Computed values

## cobalt tin fluoride (CoSnF₆) in R3̄
N12 results
remark: doubtful: the run may have ended in a false, metastable or unconverged electronic or spin state
calculated energy gap: 0.0 eV

## Pt₆Ag₂Zn intermetallic in Fmmm, +3.6% biaxial strain in the (001) plane
r2SCAN+SOC results
calculated energy gap: 0.0 eV